DFT results

compound; symmetry; system; method; result
CaTlSbBr2Cl4; C2; -3% strain applied along the [001] axis; r2SCAN meta-GGA; "a-axis lattice constant 7.256 Å; unit-cell parameter b 12.37 Å; lattice parameter c 6.741 Å; density ρ 3.666 g/cm^3; average nearest-neighbour interatomic distance 2.767 Å; d_min(Sb–first shell) 2.663 Å"
HfCoAl2; P4/mmm; Ta substituting for Hf, 1 in 8; r2SCAN meta-GGA; "density of electronic states g(E) within roughly 0.4 eV on either side of the Fermi level 0.472 states/eV per atom; spin polarization near EF -12.64 %; largest on-site spin moment 0.871 μB"